Simulation summary

| Crystal | Symmetry | Case | Method | Remark | Result |
|---|---|---|---|---|---|
| Y2C | Cmcm | - | MACE-MPA-0 (machine-learned potential) | - | structural energy difference relative to the R-3m form 51.25 meV/atom |
| Gd5Pd2O12 | C2/m, no. 12 | - | r2SCAN | - | Pd–O nearest-neighbor distance 1.97 Å; Gd–O nearest-neighbor distance 2.30 Å |
| BaYIn | P4/nmm | - | r2SCAN | - | partial DOS of Ba 5d states at EF per eV and Ba atom 0.086; partial DOS of Y 4d states at EF per eV and Y atom 0.42; partial DOS of In 5s states at EF per eV and In atom 0.002; partial DOS of In 5p states at EF per eV and In atom 0.14 |
| MoTa2W3 | P-3m1, no. 164 | - | PET-OMat-S (machine-learned potential) | - | softest optical mode frequency at q = 0 (negative if unstable) 137.4 cm⁻¹ |
| Sc7Pt2Se2 | Imm2, no. 44 | - | r2SCAN | - | 3d-projected electron count per Sc site in the occupied bands 1.9; centroid of the occupied Sc 3d PDOS (EF = 0) -1.98 eV; 5d-projected electron count per Pt site in the occupied bands 8.9; centroid of the occupied Pt 5d PDOS (EF = 0) -4.00 eV; 4p-projected electron count per Se site in the occupied bands 4.8; centroid of the occupied Se 4p PDOS (EF = 0) -4.92 eV |
| TmAl | Pbcm, no. 57 | - | r2SCAN | - | single-crystal elastic constant C11 150 GPa; single-crystal elastic constant C12 40.3 GPa; single-crystal elastic constant C13 26.7 GPa; single-crystal elastic constant C22 151 GPa; single-crystal elastic constant C23 37.9 GPa; single-crystal elastic constant C33 139 GPa |
| La4Bi2AsP | P2/m, no. 10 | - | r²SCAN+rVV10 | - | ⟨V_Bader⟩(La) 23.9 Å³; ⟨V_Bader⟩(Bi) 44.8 Å³; ⟨V_Bader⟩(As) 36.9 Å³; ⟨V_Bader⟩(P) 35.3 Å³ |
| Ta4AlW5 | P4/mmm | - | SevenNet-0 (machine-learned potential) | without LO-TO splitting | highest-frequency Γ mode without LO–TO splitting 315 cm⁻¹ |
| Ni2AuSn4 | R-3m | - | r2SCAN | - | a-axis plasma energy 6.5 eV; plasma frequency ωp along c 4.2 eV |
| NaCl-type CeS | - | - | B3LYP | in its own antiferromagnetic order | net magnetization 0.00 μB/atom |
| Sr3B2S6 | C2/c, no. 15 | electrons in the conduction band | HSE06+SOC | - | peak relaxation-time-normalized power factor at 300 K 12 ×10¹⁰ W/(m K² s); peak relaxation-time-normalized power factor at 600 K 20 ×10¹⁰ W/(m K² s); peak relaxation-time-normalized power factor at 900 K 25 ×10¹⁰ W/(m K² s) |
| β-RuP4 | P-1, no. 2 | arsenic dopant on a phosphorus site (As_P), Wyckoff 2i, x = 0.18, y = 0.16, z = 0.78, growth conditions giving the defect its lowest formation energy | r²SCAN with HSE06 band edges | - | defect formation energy of the 0 charge state for EF at the valence band edge 0.29 eV; defect formation energy of the -2 charge state for EF at the valence band edge 5.00 eV |
| Fm-3m Ir(110)/F-43m GaAs(110) interface | - | - | r²SCAN+rVV10 | - | closest atomic contact across the interface 2.32 Å; interfacial dipole 0.436 eV |
| Cu2TlBSe4 | I-4, no. 82 | - | PBEsol | - | softest optical mode frequency at q = 0 (negative if unstable) 51.12 cm⁻¹ |
| Sc3CoZn2 | P4/mmm | - | PBEsol+DMFT | - | maximum PM-phase persistent d-shell moment 0.359 μB; largest instantaneous d-shell magnetic moment 1.478 μB |
| Sr3La3Au4 | Amm2, no. 38 | - | r2SCAN | - | partial DOS of Sr 4d states at EF per eV and Sr atom 0.59; partial DOS of La 5d states at EF per eV and La atom 1.26; partial DOS of La 4f states at EF per eV and La atom 0.11; partial DOS of Au 5d states at EF per eV and Au atom 0.049 |